Task: estimate the r2SCAN+U shifted to the HSE06 gap result for Mg2 Mn3 O8 (C2/m).
Answer: long-wavelength refractive index 2.25, high-frequency relative permittivity 5.07, real part of the complex refractive index at 589 nm 2.35, birefringence Δn at long wavelengths 0.156, optical anisotropy Δn (589 nm) 0.177 and V$_{d}$ 16

Task: estimate the HSE06 result for Al1 Cu5 La12 S28 Si3 (P3).
Answer: theoretical band gap with SOC 2.68 eV

Task: estimate the r2SCAN+U result for Sr2MnAsO6 (I4/m) (at 300 K).
Answer: 50% thermal conductivity accumulation frequency at 100 nm grain size 101 cm⁻¹ and 90% thermal conductivity accumulation frequency at 100 nm grain size 285 cm⁻¹

Q: What does r²SCAN give for the 119Sn Mössbauer spectrum of Pd1 Sn2 Y1 (P4/nmm)?
A: The site-averaged isomer shift δ$_{IS}$ (CaSnO$_{3}$ or SnO$_{2}$ reference) is 1.97 mm/s.

Task: estimate the r²SCAN result for T1-phase NaNbO$_{3}$ (Cmcm).
Answer: mean atoms-in-molecules (AIM) charge on Na 0.89 e, mean atoms-in-molecules (AIM) charge on Nb 2.91 e and mean atoms-in-molecules (AIM) charge on O -1.27 e

Task: estimate the MACE-MPA-0 (machine-learned potential) result for Al substituting for Si in Pt3Si (C2/m) (1 in 8).
Answer: ΔE$_{sub}$ -0.7 eV

Task: estimate the r2SCAN+rVV10 result for Fm-3m HoTe(100) on F-43m ZnSe(110) (remark: this method failed a lab check: work of separation).
Answer: work per unit area to separate the interface into two free surfaces 0.454 J/m²

Task: estimate the HSE06 result for V$_\text{O}$ in ordered Sr$_{0.25}$Ca$_{0.75}$O (Pm$\bar{3}$m) (site 3d at 0.5 0 0) (remark: further charges may be stable).
Answer: trap level E$_{t}$ − E$_{v}$ (1+/2+) 2.13 eV, trap depth E$_{c}$ − E$_{t}$ (1+/2+) 2.89 eV, trap level E$_{t}$ − E$_{v}$ (0/1+) 3.78 eV and trap depth E$_{c}$ − E$_{t}$ (0/1+) 1.25 eV

Q: What does r²SCAN give for As3 Ca1 Co5 (Cmcm)?
A: The EFG V$_{zz}$ (Ca) is 0.15 ×10²¹ V/m², the Ca-site field-gradient asymmetry parameter is 0.20, the absolute value of eQV_zz/h at the calcium nucleus is 0.145 MHz and the highest zero-field quadrupole resonance frequency of the Ca nuclei is 0.031 MHz.

Q: What does r2SCAN+rVV10 give for Ca1 S5 Sn2 (P$\bar{1}$)?
A: The distance to the convex hull is 95 meV atom⁻¹, the cohesive energy E$_{c}$ is 3.98 eV atom⁻¹, the ρ$_{calc}$ is 3.76 g/cc and the formation energy E$_{f}$ calculated with spin–orbit coupling (SOC) is -0.913 eV atom⁻¹.

Q: What does PBEsol+U give for EuCl3 (P21/m)?
A: The frequency of the strongest IR mode is 159 cm⁻¹, the maximum IR mode intensity is 297 km/mol, the summed IR intensity ΣI_IR is 735 km/mol and the highest polar LO phonon frequency is 262 cm⁻¹.

Q: What does HSE06 give for Cd1 Cu1 F6 Rh1 (P4$_{2}$nm)?
A: The theoretical lowest direct bandgap is 1.58 eV and the theoretical band gap with SOC is 1.52 eV.

Q: What does LDA give for Cd1 Si1 Sr1 (P6$_{3}$/mmc)?
A: The DOS within ~0.2 eV of E$_{F}$ is 0.242 states/eV per atom.

Task: estimate the r²SCAN result for LaSc3O6 (P63/mmc).
Answer: ρ$_{calc}$ 4.84 g/cc, signed distance to the hull of all other phases (positive above) 293 meV atom⁻¹ and cohesive energy E$_{c}$ 6.86 eV atom⁻¹

Task: estimate the HSE06 result for Ca1 Cd1 Cl6 Rb2 (Fm$\bar{3}$m).
Answer: theoretical band gap 5.7 eV

Task: estimate the HSE06 result for Cd3 Pb1 Se3 Te1 (Pmm2).
Answer: average volume per atom 33 Å³ per atom